First-principles data

| Compound | Space group | Method | Result |
|---|---|---|---|
| Ta2Nb2AsN3 | Pmm2 | HSE06 hybrid DFT | volume of the conventional unit cell 97.90 Å³; number of atoms in the cell 8 |
| trigonal arsenic selenide | #164 | rVV10 | conventional cell volume (5 atoms) 123.2 Å³ |